First-principles data

We ran r2SCAN on Ca2PdPt3As4 (space group P-4m2, #115) and found that its Ca 3d projected DOS at the Fermi level (states/eV per Ca atom) is 0.29, its Pd 4d projected DOS at the Fermi level (states/eV per Pd atom) is 0.53, its Pt 5d projected DOS at the Fermi level (states/eV per Pt atom) is 0.40, its As 4s projected DOS at the Fermi level (states/eV per As atom) is 0.065 and its As 4p projected DOS at the Fermi level (states/eV per As atom) is 0.48.
When Rh2PtSb (space group P4/mmm) is calculated with r2SCAN, the Rh 4d projected DOS at the Fermi level (states/eV per Rh atom) is 0.98, the Pt 5d projected DOS at the Fermi level (states/eV per Pt atom) is 0.61, the Sb 5s projected DOS at the Fermi level (states/eV per Sb atom) is 0.002 and the Sb 5p projected DOS at the Fermi level (states/eV per Sb atom) is 0.025.
When LaScGe3 (space group P63/mmc, #194) is calculated with r2SCAN, the La 5d projected DOS at the Fermi level (states/eV per La atom) is 0.30, the La 4f projected DOS at the Fermi level (states/eV per La atom) is 0.13, the Sc 3d projected DOS at the Fermi level (states/eV per Sc atom) is 0.99, the Ge 4s projected DOS at the Fermi level (states/eV per Ge atom) is 0.013 and the Ge 4p projected DOS at the Fermi level (states/eV per Ge atom) is 0.33.
When Ce2Pd2Cd (space group P4/mbm, #127) is calculated with r2SCAN, the Ce 5d projected DOS at the Fermi level (states/eV per Ce atom) is 0.88, the Ce 4f projected DOS at the Fermi level (states/eV per Ce atom) is 0.74, the Pd 4d projected DOS at the Fermi level (states/eV per Pd atom) is 0.094 and the Cd 4d projected DOS at the Fermi level (states/eV per Cd atom) is 0.008.